We ran rev-vdW-DF2 on monoclinic TlBiTeI$_{2}$ (No. 11) and found that its conventional cell volume is 403.6 Å³, its number of formula units Z is 2 and its volume per atom is 40.36 Å³. When orthorhombic Ti$_{2}$Ta$_{2}$CoAl$_{7}$ (No. 44) is calculated with DFT-r2SCAN, the volume of the conventional unit cell (24 atoms) is 367.6 Å³. We ran rigid-ion Morse (force field) on beta-cristobalite SiO$_{2}$ (No. 122) (remark: doubtful) and found that its volume of the unit cell (Z = 4) is 204.1 Å³. When rhombohedral In$_{4}$NAs$_{2}$Bi (No. 160) is calculated with DFT-HSE06, the conventional cell volume (hexagonal axes, 24 atoms) is 648.8 Å³ and the volume per atom is 27.03 Å³. When tetragonal CdZn$_{4}$Te$_{5}$ (No. 82) is calculated with DFT-HSE06, the unit cell volume is 603.2 Å³ and the number of formula units Z is 2. When BiAlH6 (Fm-3m) is calculated with DFT-r2SCAN, the unit cell volume is 452.5 Å³ and the number of formula units Z is 4. When pyrite-type PtAs$_{2}$ is calculated with DFT-PBE, the conventional cell volume is 222.4 Å³ and the number of formula units Z is 4. We ran PET-OMAD-S (machine-learned potential) on antiperovskite Lu3InN (Pm-3m) and found that its unit cell volume (5 atoms) is 99.49 Å³.